DFT results

According to DFT-LDA, F2S3SnSr2 (#62) has a unit-cell volume (32 atoms) of 624.6 Å³ and a volume per atom of 19.52 Å³.

According to MACE-MPA-0 (machine-learned potential), AlW4 (#87) has a unit-cell volume of 158.4 Å³, a number of formula units Z of 2 and a volume per atom of 15.84 Å³.

According to r²SCAN+rVV10, Cs2CuKO2 (#136) has a unit-cell volume (12 atoms) of 302.0 Å³.

At the PET-OMAD-S (machine-learned potential) level, ordered Mo0.5W0.5Pt5 (#12) shows a unit-cell volume (24 atoms) of 359.9 Å³.

According to r2SCAN meta-GGA, Sr6CaH12 (R-3) has a unit-cell volume (hexagonal axes) of 1024 Å³ and a number of atoms in the cell of 57.

According to PBEsol+D3(BJ), Bi2Se2Te (#160) has a unit-cell volume (hexagonal axes, 15 atoms) of 421.8 Å³.

At the HSE06 hybrid DFT level, CoIr4Ni (#123) (remark: doubtful) shows a unit-cell volume of 81.21 Å³ and a number of formula units Z of 1.

According to GFN1-xTB (tight binding), ordered MoS0.5Se1.5 (#156) (remark: doubtful: it relaxed to a cell whose proportions differ from the given one's by over 8%) has a unit-cell volume of 117.7 Å³ and a number of atoms in the cell of 6.